Calculated properties

When CsSr2BiO5 (Immm) is calculated with r2SCAN meta-GGA, the unit cell volume (Z = 2) is 317.7 Å³ and the volume per atom is 17.65 Å³.

We ran r2SCAN meta-GGA on tetragonal MgMn₂O₄ (P4₁22) and found that its unit cell volume (Z = 4) is 291.8 Å³.

We ran HSE06 hybrid DFT on rhombohedral Ca₃Lu₄O₉ (R32) and found that its unit cell volume (hexagonal axes) is 696.3 Å³, its number of formula units Z is 3 and its volume per atom is 14.51 Å³.

When trigonal Sn₂ZrS₄Se₂ (P3m1) is calculated with MACE-MPA-0+D3(BJ) (machine-learned potential), the unit cell volume is 207.8 Å³, the number of formula units Z is 1 and the volume per atom is 23.08 Å³.

When monoclinic Ga₆P₅N (Cm) is calculated with r2SCAN meta-GGA, the unit cell volume (Z = 2) is 447.6 Å³.

We ran r2SCAN meta-GGA on Ta8Ru3Cu (P4/mmm) and found that its unit cell volume is 196.4 Å³ and its number of formula units Z is 1.

We ran rVV10 on triclinic AsSBr (P1̄) and found that its unit cell volume (6 atoms) is 155.2 Å³.

When monoclinic BiScO₃ is calculated with r2SCAN meta-GGA, the unit cell volume is 550.8 Å³ and the number of formula units Z is 8.

When HfNi (P4/nmm) is calculated with HISS, the unit cell volume (4 atoms) is 65.15 Å³.

We ran r2SCAN meta-GGA on Al5P2Sb3 (R3m) and found that its unit cell volume (hexagonal axes) is 770.5 Å³ and its number of formula units Z is 3.

When HfTi3O8 (C2/m) is calculated with GGA-PBE, the unit cell volume is 269.4 Å³ and the number of formula units Z is 2.

We ran r2SCAN meta-GGA on tetragonal AlSb (P4₂/mnm) and found that its unit cell volume is 247.8 Å³ and its number of formula units Z is 4.